Computed values

We ran PBEsol on cubic Mn2CoSn in F-43m (remark: doubtful; other calculations of this phase find no net moment) and found that its magnetic moment is 3.00 μB/formula unit.

When orthorhombic LiNi3Sn2 in Pnnm is calculated with r²SCAN, the magnetic moment is 0.00 μB/formula unit.

When trigonal Hf8Cd2Al2N5 in P3m1 is calculated with PBEsol, the magnetic moment is 0.00 μB/formula unit.

When tetragonal SrCoO2 in I-42d is calculated with r²SCAN+U, the magnetic moment is 0.00 μB/formula unit.